First-principles data

When C$_2$H$_{12}$FeN$_{10}$O$_6$ (space group P-1, no. 2) is calculated with r2SCAN+rVV10, the electrons per atom (filled shells, N 2p) is 3.0, the band centre from the Fermi level (filled shells, N 2p) is -5.43 eV, the electrons per atom (filled shells, H 1s) is 0.4 and the band centre from the Fermi level (filled shells, H 1s) is -8.98 eV.
When CrMnPt6 (space group P4/mmm) is calculated with r²SCAN, the electrons per atom (filled shells, Cr 3d) is 4.9, the band centre from the Fermi level (filled shells, Cr 3d) is -2.09 eV, the electrons per atom (filled shells, Mn 3d) is 5.5, the band centre from the Fermi level (filled shells, Mn 3d) is -2.97 eV, the electrons per atom (filled shells, Pt 5d) is 9.0 and the band centre from the Fermi level (filled shells, Pt 5d) is -3.58 eV.
We ran r2SCAN+rVV10 on AgGaSiSe4 (space group I-4) and found that its electrons per atom (filled shells, Ag 4d) is 9.8, its band centre from the valence band top (filled shells, Ag 4d) is -2.90 eV, its electrons per atom (filled shells, Ga 4s) is 1.0, its band centre from the valence band top (filled shells, Ga 4s) is -7.25 eV, its electrons per atom (filled shells, Ga 4p) is 1.7 and its electrons per atom (filled shells, Si 3p) is 2.3.
We ran r2SCAN+rVV10 on C$_{10}$H$_7$Br$_3$N$_2$O (space group P-1, no. 2) and found that its electrons per atom (filled shells, C 2p) is 2.7, its band centre from the valence band top (filled shells, C 2p) is -5.12 eV, its electrons per atom (filled shells, H 1s) is 0.7, its band centre from the valence band top (filled shells, H 1s) is -5.83 eV, its electrons per atom (filled shells, O 2p) is 4.5 and its band centre from the valence band top (filled shells, O 2p) is -2.71 eV.
When Cs$_2$Tl$_3$F$_5$ (space group C2/m, no. 12) is calculated with r²SCAN, the electrons per atom (filled shells, F 2p) is 5.7 and the band centre from the valence band top (filled shells, F 2p) is -2.33 eV.
When ZnNiPdO$_4$ (space group Imma, no. 74) is calculated with r2SCAN+U, the electrons per atom (filled shells, Zn 3d) is 9.9, the band centre from the valence band top (filled shells, Zn 3d) is -5.74 eV, the electrons per atom (filled shells, Ni 3d) is 8.2, the band centre from the valence band top (filled shells, Ni 3d) is -2.96 eV, the electrons per atom (filled shells, Pd 4d) is 7.9 and the band centre from the valence band top (filled shells, Pd 4d) is -4.72 eV.
We ran r²SCAN on ZnZr$_8$N$_4$ (space group I4/m, no. 87) and found that its electrons per atom (filled shells, Zn 3d) is 9.9, its band centre from the Fermi level (filled shells, Zn 3d) is -6.85 eV, its electrons per atom (filled shells, Zr 4d) is 2.8, its band centre from the Fermi level (filled shells, Zr 4d) is -2.26 eV, its electrons per atom (filled shells, N 2p) is 4.0 and its band centre from the Fermi level (filled shells, N 2p) is -5.05 eV.
When Ag$_2$CdBr$_2$Cl$_2$ (space group Pmn2$_1$, no. 31) is calculated with r2SCAN+rVV10, the electrons per atom (filled shells, Ag 4d) is 9.9, the band centre from the valence band top (filled shells, Ag 4d) is -2.18 eV, the electrons per atom (filled shells, Cd 4d) is 10, the band centre from the valence band top (filled shells, Cd 4d) is -7.83 eV, the electrons per atom (filled shells, Br 4p) is 5.6 and the band centre from the valence band top (filled shells, Br 4p) is -2.33 eV.
We ran r²SCAN on Zr$_6$Ir$_5$Cu (space group Immm, no. 71) and found that its electrons per atom (filled shells, Zr 4d) is 3.0, its band centre from the Fermi level (filled shells, Zr 4d) is -3.28 eV, its electrons per atom (filled shells, Ir 5d) is 8.0, its band centre from the Fermi level (filled shells, Ir 5d) is -3.57 eV, its electrons per atom (filled shells, Cu 3d) is 9.7 and its band centre from the Fermi level (filled shells, Cu 3d) is -3.55 eV.
When CaPtAs$_2$ (space group P2/m, no. 10) is calculated with r²SCAN, the electrons per atom (filled shells, Pt 5d) is 9.0, the band centre from the Fermi level (filled shells, Pt 5d) is -3.86 eV, the electrons per atom (filled shells, As 4s) is 1.7, the band centre from the Fermi level (filled shells, As 4s) is -11.48 eV, the electrons per atom (filled shells, As 4p) is 3.8 and the band centre from the Fermi level (filled shells, As 4p) is -3.70 eV.
We ran r2SCAN+rVV10 on RbInAl2Br8 (space group R-3) and found that its electrons per atom (filled shells, Br 4p) is 5.4 and its band centre from the valence band top (filled shells, Br 4p) is -2.05 eV.
When strontium monogermanide (space group Pnma, no. 62) is calculated with r²SCAN, the electrons per atom (filled shells, Ge 4s) is 1.6, the band centre from the Fermi level (filled shells, Ge 4s) is -8.48 eV, the electrons per atom (filled shells, Ge 4p) is 3.5 and the band centre from the Fermi level (filled shells, Ge 4p) is -2.36 eV.
When Co3B7O13Cl (space group R3c) is calculated with r2SCAN+U, the electrons per atom (filled shells, Cl 3p) is 5.6 and the band centre from the valence band top (filled shells, Cl 3p) is -2.46 eV.
When Mg$_2$SbO$_2$(AsO$_4$) (space group Cmcm, no. 63) is calculated with r²SCAN, the electrons per atom (filled shells, As 4p) is 1.2, the band centre from the valence band top (filled shells, As 4p) is -4.96 eV, the electrons per atom (filled shells, O 2p) is 5.2 and the band centre from the valence band top (filled shells, O 2p) is -2.77 eV.
We ran r2SCAN+U+rVV10 on (NH$_4$)$_2$CrF$_5$·6H$_2$O (space group P-3c1, no. 165) and found that its electrons per atom (filled shells, O 2p) is 5.0, its band centre from the valence band top (filled shells, O 2p) is -4.12 eV, its electrons per atom (filled shells, F 2p) is 5.7 and its band centre from the valence band top (filled shells, F 2p) is -2.29 eV.
When Ba$_2$CaCu$_2$ZnO$_6$ (space group P4/mmm, no. 123) is calculated with r2SCAN+U, the electrons per atom (filled shells, O 2p) is 5.3 and the band centre from the valence band top (filled shells, O 2p) is -2.66 eV.